First-principles data

SrC₂O₂N₂ (R3c, No. 161), p-type transport by r2SCAN + SOC → Seebeck coefficient at 900 K (doping 1e+18 per cm³) 815 μV/K, Seebeck coefficient at 900 K (doping 1e+19 per cm³) 617 μV/K, Seebeck coefficient at 900 K (doping 1e+20 per cm³) 418 μV/K, Seebeck coefficient at 900 K (doping 1e+21 per cm³) 217 μV/K
Ba₂SnOF₆ (Cc, No. 9), p-type transport by HSE06 + SOC (remark: The holes are so heavy that they may hop rather than move in bands, which the calculation assumes) → Seebeck coefficient at 900 K (doping 1e+18 per cm³) 783 μV/K, Seebeck coefficient at 900 K (doping 1e+19 per cm³) 584 μV/K, Seebeck coefficient at 900 K (doping 1e+20 per cm³) 386 μV/K, Seebeck coefficient at 900 K (doping 1e+21 per cm³) 183 μV/K
BaTi₅O₁₁ (P2₁/c, No. 14), free carriers (electrons) by r2SCAN + SOC → Seebeck coefficient at 900 K (doping 1e+18 per cm³) -769 μV/K, Seebeck coefficient at 900 K (doping 1e+19 per cm³) -570 μV/K, Seebeck coefficient at 900 K (doping 1e+20 per cm³) -372 μV/K, Seebeck coefficient at 900 K (doping 1e+21 per cm³) -179 μV/K
SrLaGa₃O₇ (Cmm2, No. 35), p-type transport by HSE06 + SOC → Seebeck coefficient at 900 K (doping 1e+18 per cm³) 786 μV/K, Seebeck coefficient at 900 K (doping 1e+19 per cm³) 588 μV/K, Seebeck coefficient at 900 K (doping 1e+20 per cm³) 390 μV/K, Seebeck coefficient at 900 K (doping 1e+21 per cm³) 199 μV/K